Q: What does PET-MAD-S 1.6 (machine-learned potential) give for ordered CsMgP₀.₅As₀.₅ (P4mm)?
A: The unit cell volume is 179.3 Å³, the number of atoms in the cell is 6 and the volume per atom is 29.88 Å³.

Q: What does DFT-r2SCAN give for YPdAs (P6̄m2)?
A: The unit cell volume (3 atoms) is 60.61 Å³ and the volume per atom is 20.20 Å³.

Task: estimate the r²SCAN+rVV10 result for Sr3SeS2 (P-3m1).
Answer: unit cell volume 169.5 Å³ and number of formula units Z 1

Q: What does AM05 give for ZrAuCu₄ (F4̄3m)?
A: The unit cell volume (24 atoms) is 325.7 Å³ and the volume per atom is 13.57 Å³.

Q: What does DFT-PBEsol give for TaWV2GeSi (Pm)?
A: The unit cell volume (Z = 2) is 170.2 Å³.

Task: estimate the AM05 result for bcc Fe (Im3̄m).
Answer: unit cell volume 21.55 Å³ and number of atoms in the cell 2

Task: estimate the r²SCAN+rVV10 result for KCeInSe3 (P21/m).
Answer: unit cell volume (Z = 2) 367.9 Å³

Task: estimate the DFT-r2SCAN result for PdAu (P2/m).
Answer: unit cell volume 97.26 Å³ and number of atoms in the cell 6

Task: estimate the MACE-MPA-0+D3(BJ) (machine-learned potential) result for Al₂NP (R3m).
Answer: unit cell volume (hexagonal axes, Z = 3) 176.7 Å³ and volume per atom 14.73 Å³

Q: What does PET-OMat-S (machine-learned potential) give for Ag₂CuS₂ (P2₁/c)?
A: The unit cell volume is 183.7 Å³ and the number of atoms in the cell is 10.

Q: What does DFT-HSE06 give for CaCu₂Sn₂ (C2/m)?
A: The unit cell volume (Z = 2) is 214.5 Å³.

Q: What does DFT-r2SCAN give for Ca₂Ag₃ZnSn₄ (P4̄m2)?
A: The unit cell volume (10 atoms) is 239.2 Å³.

Task: estimate the DFT-r2SCAN result for AgZnInSe₃ (Cm).
Answer: unit cell volume (Z = 2) 313.3 Å³

Task: estimate the HSE06+D3 result for YAsS₄ (P1̄).
Answer: unit cell volume (Z = 2) 303.2 Å³

Task: estimate the MACE-MPA-0 (machine-learned potential) result for ordered SnGe₀.₅Si₁.₅N₄ (Pm).
Answer: unit cell volume (14 atoms) 179.3 Å³

Task: estimate the DFT-PBE result for Hf₂TiCrN₄ (P2/m).
Answer: unit cell volume (Z = 1) 83.60 Å³ and volume per atom 10.45 Å³

Q: What does DFT-r2SCAN give for AgCd₃ (P6̄m2)?
A: The unit cell volume (Z = 1) is 80.28 Å³.

Q: What does PET-OMat-S (machine-learned potential) give for IrAl₂ (Fm3̄m)?
A: The unit cell volume is 205.1 Å³, the number of formula units Z is 4 and the volume per atom is 17.09 Å³.

Q: What does DFT-r2SCAN give for CSiO₄ (C222₁)?
A: The unit cell volume is 241.3 Å³ and the number of atoms in the cell is 24.

Task: estimate the HSEsol result for Ga2GeTe (I-42d).
Answer: unit cell volume 414.4 Å³, number of atoms in the cell 16 and volume per atom 25.90 Å³

Q: What does DFT-r2SCAN give for CaCdO₂ (Fd3̄m)?
A: The unit cell volume is 853.8 Å³ and the number of atoms in the cell is 64.

Q: What does r²SCAN+rVV10 give for MgSO₃·5H₂O (P1)?
A: The unit cell volume (20 atoms) is 165.6 Å³ and the volume per atom is 8.280 Å³.

Task: estimate the PBE0 result for Mg₈NiSc₁₅O₃₂ (C2/m).
Answer: unit cell volume (Z = 2) 1319 Å³ and volume per atom 11.78 Å³

Task: estimate the DFT-r2SCAN result for Ba₃Pt₂Zn₄ (C2/m).
Answer: unit cell volume 482.0 Å³, number of atoms in the cell 18 and volume per atom 26.78 Å³